Simulation summary

Compound, Symmetry, Case, Theory, Result, experiment
K2CuRhCl6, "C2/m, No. 12", -, rev-vdW-DF2, mean atomic volume 24 Å3/atom, -
α-KHF2, I4/mcm, -, r²SCAN+rVV10, ΔE_f -2.5 eV per atom, formation enthalpy = -927.7 kJ/mol (298.15 K)
TaNbN, "P3m1, No. 156", -, r2SCAN, mean atomic volume 14 Å3/atom, -
Li4HI3, Pm-3m, -, PET-OMAD-S (machine-learned potential), Hill-averaged shear modulus G_H 14.60 GPa; VRH-averaged elastic modulus E 36.19 GPa; max. Γ phonon freq. (computed cell) 296.9 1/cm; ν (Hill average) 0.239; isotropic aggregate V_P 3.419 km s⁻¹; v_t (polycrystal) 2.001 km s⁻¹, -
Li2AgFeO4, "I-4m2, No. 119", -, r²SCAN+U, ρ 5.23 g/cm³; energy relative to competing phases 67 meV/atom, -
Cd2AuSn, "F-43m, No. 216", -, PBEsol, lowest q = 0 optical phonon frequency ν_opt (minus sign if imaginary) 41.80 1/cm, -
Cs2AgIBr2, "Pnma, No. 62", -, "an optimally tuned hybrid (PBE-based, with a spin-orbit correction)", calculated difference between the minimum direct gap and the fundamental gap with the optimally tuned hybrid functional 0.00 eV, -
KEuPdO3, "C2/m, No. 12", -, PBEsol, f-electron excitation energy to the unoccupied bands in the Hubbard-I approximation 7.5 eV, -
Na4TlCl5, "I4/m, No. 87", -, r²SCAN+rVV10, Tl-s weight at the VB edge 40 %, -
ordered In0.5Al0.5N, "R-3m, No. 166", under biaxial strain of +2% in the (0001) plane, PBEsol on HSE06 bands+SOC, "isotropically averaged electron mobility μ_e at 300 K 1189 cm²/(V s); average electron mobility in the strained plane at 300 K 1164 cm²/(V s); electron drift mobility at 300 K, perpendicular to the strain plane 1239 cm²/(V s); one-third of the trace of the hole mobility tensor at 300 K 61.46 cm²/(V s); in-plane averaged hole mobility μ_h (strained plane, T = 300 K) 44.19 cm²/(V s); μ_p normal to the strained plane at 300 K 96.01 cm²/(V s)", -
Mo3Ti, Pm-3n, -, r2SCAN, calculated energy band gap 0.0 eV, -
Be2CrF6, "C2/m, No. 12", -, r²SCAN+U, ΔE_f -3.2 eV per atom, -
beta1-Ni3Si, -, uniaxial strain ∥ [110]: -0.8%, GFN1-xTB (tight binding), mean atomic volume 13 Å3/atom, -
BaAgSF, "P4/nmm, No. 129", -, an optimally tuned hybrid with spin-orbit coupling, calculated energy band gap 3.0 eV, -
K2BaMgSb2, "Pmc2_1, No. 26", -, HSE06, calculated min. direct gap 1.17 eV; ρ 3.71 g/cm³, -
cristobalite-type BAsO4, "I-4, No. 82", pressure: 3 GPa, PBEsol, elastic stiffness c33 118.7 GPa; elastic stiffness c44 54.92 GPa; ν (Hill average) 0.227; isotropic aggregate V_P 5.592 km s⁻¹; v_t (polycrystal) 3.324 km s⁻¹; Debye temperature (elastic) 492.7 K, -
RhIrAl2, P4/mmm, on the lattice of RhNiAl2, PBEsol, ρ_0λ within the basal plane 17.64 10⁻¹⁶ Ω m²; ρλ product along [001] 20.89 10⁻¹⁶ Ω m², -
NaCl-type NaBr, -, -, r2SCAN, ion-clamped dielectric constant (r²SCAN) 2.72, "electronic permittivity = 2.6 (NaCl structure, 290 K)"
KNa4H4F, "I4/m, No. 87", -, the Bethe-Salpeter equation (on r²SCAN's bands), S_1 exciton binding energy (BSE) 1.422 eV; energy of the first bright exciton relative to the lowest singlet exciton 0.000 meV; energy of the first non-dark singlet exciton relative to the lowest singlet 0.000 meV; total oscillator strength of the first bright excitonic transition 9.13 per nm³; polarization-maximized oscillator strength of the lowest bright excitonic transition 27.4 per nm³; ΔE_ST 580.5 meV, -
half-Heusler ScPtSb, -, -, PET-OMAD, temperature derivative of pressure at constant volume and 300 K from a machine-learned interatomic potential 3.16 MPa/K, -
BiSb3Te6, "Cm, No. 8", "freestanding sheet, 1 layer thick", PBE+D3(BJ), m_e* 0.10 mₑ, -
LaIr2Al2B, "P4/mmm, No. 123", -, r²SCAN+rVV10, net magnetization 0.0 μ_B/atom, -
VOF, "P2_13, No. 198", -, HSE06, calculated min. direct gap 1.83 eV, -
ordered Mg0.5Hg0.5CO3, "R-3, No. 148", -, DD-r²SCANH with spin-orbit coupling, calculated energy band gap 5.4 eV, -